Simulation summary

r²SCAN run on BaMnSe3 (C2/c) finished: fastest magnon speed = 14 km/s